Crystal & Space group & Method & Density of states at the Fermi energy including spin-orbit interaction [per eV per atom] \\
\hline
Ca$_2$Au$_5$Zn$_5$ & Pmmm, #47 & r²SCAN & 0.38 \\